First-principles data

At the r2SCAN meta-GGA level, Mn2FeIr [I-4m2] shows a bare intraband plasma frequency ħω_p of 3.95 eV, a minimum Drude plasma frequency over polarization directions of 3.55 eV, an energy of the lowest plasmon mode of 20.73 eV, a total solar absorptance of an opaque surface of 41 %, a visible transmittance T_vis at a film thickness of 10 nm of 15 % and a width of the hyperbolic region of 0.00 eV.
According to r²SCAN+rVV10, LaPS4 [I41/acd] (at 300 K) has a frequency ω at which the normalized cumulative κL of 100 nm grains reaches 50% of 37 cm-1 and a frequency ω at which the normalized cumulative κL of 100 nm grains reaches 90% of 82 cm-1.
At the r²SCAN+rVV10 level, BaHo2Te4 [Pnma] shows an average Bader volume of Ba of 28.4 Å3, an average Bader volume of Ho of 17.4 Å3 and an average Bader volume of Te of 45.1 Å3.
According to r2SCAN meta-GGA, Ag3BiCd2O6 [C2/m] (at a temperature of 300 K) has a median mean free path (MFP) of heat-conducting phonons of 79 nm, a v_median of heat-carrying phonons of 2.3 km/s and a κ-weighted median phonon relaxation time of 35 ps.
At the r²SCAN+rVV10 level, Fm-3m PtSn2(110) on R-3c PrAlO3(10-14) (remark: this method failed a lab check: work of separation) shows an ideal work of separation of 0.75 J/m².
According to r2SCAN meta-GGA, CdZn2S3 [Cmc21] has an enthalpy of formation of -0.92 eV atom⁻¹.
According to r2SCAN meta-GGA, Bi5Mn7O18 [P-1] has a net magnetic moment μ of 0.00 μB per atom.
According to r2SCAN meta-GGA, BaCuF4 [Cmc2_1] (at a temperature of 300 K) has a phonon frequency below which 50% of the heat is carried of 43 cm-1 and a phonon frequency below which 90% of the heat is carried of 243 cm-1.
At the PBEsol+DMFT at 600 K, paramagnetic level, CaMnN2 [P2_1/c] (double counting: following, bands: pbesol, kelvin: 600) shows a paramagnetic DMFT band gap of 0.0 eV, a DMFT persistent local moment of 1.13 μB and an instantaneous local moment from dynamical mean-field theory of 2.22 μB.
According to r2SCAN meta-GGA, AgHfPd [P4/nmm] has a mean imaginary dielectric constant ε₂ due to interband transitions at wavelengths of 800 to 2500 nm of 13.
According to BEEF-vdW, Ga3Al2P3Sb2 [Imm2] has a computed electronic band gap of 0.42 eV.
According to r2SCAN meta-GGA, Al4Ir2Y [Pnma] has an Y 4d partial density of states at the Fermi level per eV per Y atom of 0.78, an Ir 5d partial density of states at the Fermi level per eV per Ir atom of 0.46 and an Al 3p partial density of states at the Fermi level per eV per Al atom of 0.36.